Computed values

Sb16Se21S3 (space group P-1) by r2SCAN+rVV10 shifted to the HSE06 gap -> computed onset above band gap 0.13 eV, onset of direct absorption at 10 per μm 1.92 eV, direct absorption at 589 nm 20 per μm, efficiency of an ideal solar cell 0.5 μm thick by direct absorption 27.8 %
Zr2CSb (space group P6_3/mmc, No. 194) by r2SCAN+SOC -> density of states within about 0.2 eV of the Fermi level 0.485 states/eV per atom
Hf5ZnIn4 (space group P4/mmm, No. 123) by r2SCAN -> plasma frequency 4.44 eV, rms Fermi velocity 5.14 ×10⁵ m/s, resistivity times mean free path 14.0 ×10⁻¹⁶ Ω m², lowest plasma frequency 2.73 eV, highest plasma frequency 5.08 eV, resistivity times mean free path along best axis 10.9 ×10⁻¹⁶ Ω m²
Sc3IrGa5 (space group P-62m), (10-10) surface, 17.1 Å film by HSE06 -> computed band gap 0.00 eV
Y2RePt3Si4 (space group P-4m2, No. 115), biaxially strained by +4.5% in the (001) plane by HSE06 -> density of states within about 0.2 eV of the Fermi level 0.310 states/eV per atom, energy relative to the unstrained cell 54.40 meV/atom, mean in-plane stress, positive in tension 11.07 GPa
SrCaTe4 (space group P4/nbm) by r2SCAN+rVV10 shifted to the HSE06 gap -> refractive index at long wavelengths 3.00, electronic permittivity 9.03, refractive index at 589 nm 3.96, birefringence at long wavelengths 0.802, birefringence at 589 nm 1.595, onset of direct absorption at 1 per μm 1.93 eV
ScNbO4 (space group Pnc2) by SevenNet-0 (machine-learned potential) -> lowest optical phonon at the zone centre (negative if imaginary) 131.3 cm⁻¹
YZn3 (space group Cmcm) by r2SCAN -> field gradient Vzz (Y) -2.45 ×10²¹ V/m², field gradient's asymmetry (Y) 0.32